Task: estimate the GGA-PBEsol result for ZnCdSe2 (zinc cadmium selenide) (space group Cm).
Answer: isotropically averaged linear thermal expansion coefficient (TEC) at 300 K 5.068 10⁻⁶/K, Grüneisen γ(300 K) 0.554, Cp at 300 K 95.80 J/(mol K) and entropy S at T = 298.15 K 160.52 J/(mol K)

Q: What does PET-OMAD-S (machine-learned potential) give for TaRuN (tantalum ruthenium nitride) (space group P4/nmm)?
A: The lowest Γ-point phonon frequency excluding acoustic modes (imaginary reported as negative) is 61.89 1/cm, the isotropically averaged linear thermal expansion coefficient (TEC) at 300 K is 5.610 10⁻⁶/K, the Grüneisen γ(300 K) is 1.733, the Cp at 300 K is 62.07 J/(mol K) and the entropy S at T = 298.15 K is 75.33 J/(mol K).

Task: estimate the a learned potential, harmonic, on a structure that the potential relaxed and DFT didn't result for the Sr-Mg-Sn compound SrMg2Sn2 (space group I4/mmm) (element: Sr).
Answer: MLIP ratio of the top to the bottom of the first phonon gap (1 if gapless) 1.1, zero-point energy from a machine-learned potential 25.6 meV atom⁻¹, vibrational entropy at 298 K from a machine-learning potential 198.0 J/(mol K), Sr phonon band center (MLIP) 80 1/cm and MLIP-predicted per-axis RMS thermal displacement of Sr atoms at 298 K 0.125 Å

Q: What does a learned potential, harmonic, on a structure that the potential relaxed and DFT didn't give for Co2CrBr6 (cobalt chromium bromide) (space group Pnnm)?
A: The MLIP ratio of the top to the bottom of the first phonon gap (1 if gapless) is 1.04, the zero-point energy from a machine-learned potential is 23.7 meV atom⁻¹ and the vibrational entropy at 298 K from a machine-learning potential is 368.1 J/(mol K).

Task: estimate the PET-OMAD-S (machine-learned potential) result for LaB2C2 (space group P4/mbm).
Answer: lowest Γ-point phonon frequency excluding acoustic modes (imaginary reported as negative) 105.4 1/cm, isotropically averaged linear thermal expansion coefficient (TEC) at 300 K 2.832 10⁻⁶/K, Grüneisen γ(300 K) 0.579, Cp at 300 K 74.80 J/(mol K) and entropy S at T = 298.15 K 70.85 J/(mol K)

Task: estimate the PBEsol+DMFT at 600 K result for CaCu3Rh4O12 (space group Im-3).
Answer: percentage of magnetic-ion-derived states at the poorer edge of the DMFT gap Eg, reported as 0 if Eg is zero or set by a wide band 0.0 % and electronic heat capacity coefficient by DMFT 48 mJ/(mol K²)

Q: What does a learned potential, harmonic, at constant volume, on a structure that the potential relaxed and DFT didn't give for TlSrF3 (thallium strontium fluoride) (space group P4/nmm)?
A: The harmonic heat capacity at 298 K by a learned potential is 115.0 J/(mol K).

Task: estimate the GGA-PBEsol result for B4AsN3 (space group P-43m).
Answer: isotropically averaged linear thermal expansion coefficient (TEC) at 300 K 3.848 10⁻⁶/K, Grüneisen γ(300 K) 1.141, Cp at 300 K 101.44 J/(mol K) and entropy S at T = 298.15 K 60.056 J/(mol K)

Task: estimate the GGA-PBEsol result for L12 PdCu3 (space group Pm-3m).
Answer: lowest Γ-point phonon frequency excluding acoustic modes (imaginary reported as negative) 152.9 1/cm, isotropically averaged linear thermal expansion coefficient (TEC) at 300 K 12.79 10⁻⁶/K, Grüneisen γ(300 K) 2.124, Cp at 300 K 97.40 J/(mol K) and entropy S at T = 298.15 K 129.64 J/(mol K)

Task: estimate the a learned potential, quasi-harmonic to first order, at constant pressure, on a structure that the potential relaxed and DFT didn't result for MgNi2RuB2 (space group P6222).
Answer: constant-pressure heat capacity at 300 K from a machine-learning potential 126.0 J/(mol K)

Q: What does PBEsol, quasi-harmonic to first order, at constant pressure give for the Sc-Ru-Al compound ScRu2Al (space group Fm-3m)?
A: The heat capacity at constant pressure at 300 K by PBEsol is 96.0 J/(mol K).

Task: estimate the PET-MAD, anharmonic (SCPH), at 300 K, on a structure that the potential relaxed and DFT didn't result for Ag2CaO4 (silver calcium oxide) (space group I41/a) (temperature: 300).
Answer: mean atomic volume at 300 K by SCPH with a machine-learned force field (MLFF) 12.83 Å^3/atom and S_vib (300 K, SCPH, MLIP) 141.4 J/(mol K)